compound  space group  theory  remark  result
orthorhombic YS₂  Immm, no. 71  r2SCAN meta-GGA  -  magnetic moment 0.00 μB per formula unit
orthorhombic MgSiO₃  Pnma, no. 62  GGA-PBE  -  total spin moment 0.00 μB per formula unit
cubic SrCr₃Mn₄O₁₂  Im3̄, no. 204  PBE+U  another spin order may be lower  total magnetic moment per formula unit 24.0 μB
IrSiO4  P-421m  GGA-PBE  -  magnetic moment 0.00 μB/formula unit
Ti4Fe3Rh  P4/mmm  GGA-PBEsol  -  magnetic moment 0.39 μB/formula unit
orthorhombic NiSO₄  Pmn2₁, no. 31  r2SCAN+U  -  total spin moment 0.00 μB per formula unit
rhombohedral ScSbTe₃  R3m, no. 160  r2SCAN+rVV10  -  total spin moment 0.00 μB per formula unit
monoclinic NaCuF₅  C2/c, no. 15  r2SCAN meta-GGA  -  total magnetic moment 0.00 μB per formula unit
trigonal Y₇Sc₄SbN₁₂  P3m1, no. 156  r2SCANh  -  magnetic moment 0.00 μB per formula unit
tetragonal Sc₄RhIn  P4/mmm, no. 123  r2SCAN+SOC  doubtful  total magnetic moment per formula unit 0.01 μB
tetragonal FeCo₂Pt₅Ni₂  P4/mmm, no. 123  BEEF-vdW  another spin order may be lower  net moment 9.84 μB/formula unit
ZrGeTe  P4/nmm  r2SCAN+D4  -  magnetic moment 0.00 μB per formula unit
orthorhombic PdCoSi  Amm2, no. 38  revPBE  another spin order may be lower  total magnetic moment 0.68 μB per formula unit
rhombohedral PtFeO₂  R3̄m, no. 166  WC  other calculations of this phase find no net moment  magnetic moment per formula unit 3.51 μB
trigonal Zr₁₀Ga₄Sn₃  P31m, no. 157  r2SCAN meta-GGA  -  magnetic moment per formula unit 0.00 μB
tetragonal Sr₄CoCuAg₂N₂  I4/mmm, no. 139  GGA-PBEsol  another spin order may be lower  total spin moment 0.82 μB per formula unit
orthorhombic LiScVO₄  Imma, no. 74  r2SCAN meta-GGA  -  total magnetic moment 0.00 μB/formula unit
monoclinic Hg₂Se₅  C2, no. 5  r2SCAN+rVV10  -  magnetic moment 0.00 μB per formula unit
tetragonal FeGa₂Te₄  P4̄2m, no. 111  r2SCAN+rVV10  -  magnetic moment per formula unit 0.00 μB
monoclinic RbCdPuS₃  P2₁/m, no. 11  r2SCAN+rVV10  -  total spin moment 5.00 μB/formula unit
hexagonal MoReS₄  P6̄m2, no. 187  rMS-RPBEl  another spin order may be lower  magnetic moment 0.50 μB/formula unit
monoclinic NiHfSi₂O₇  C2, no. 5  r2SCAN+U  -  net magnetic moment 0.00 μB/formula unit
PtB  P63/mmc  r2SCAN+rVV10  -  magnetic moment 0.00 μB/formula unit
tetragonal RbZn₄P₃  P4/mmm, no. 123  r2SCAN meta-GGA  -  magnetic moment 0.00 μB per formula unit